First-principles data

Compound	Symmetry	Theory	Result
CoAg2	I4/mmm	EAM (force field)	volume of the unit cell 91.09 Å³; number of atoms in the cell 6; volume per atom 15.18 Å³
SbTeO	I4/mmm	SevenNet-l3i5 (machine-learned potential)	volume of the unit cell (Z = 4) 265.6 Å³